Simulation summary

Compound; Space group; Functional; Remark; Total magnetic moment per formula unit [μB]
VFe₅Pd₂; I4/mmm; r²SCAN; "doubtful; another spin order may be lower"; 11.42
double perovskite Y₂CoMnO₆; -; r²SCAN+U; -; 6.0
BaMo2As2; Amm2; r²SCAN+rVV10; -; 0.00
Zr₃Fe₂Si₄; C2/m; r²SCAN; -; 0.00
Ca₂ScO₃; C2/m; r²SCAN; -; 0.00
TiPd₄Ni₃Ge₄; P4̄2m; r²SCAN; another spin order may be lower; 0.66
FeVO₃; R3̄; r²SCAN+U; -; 3.0
Co3Al2Si2; Cmmm; r²SCAN; -; 0.47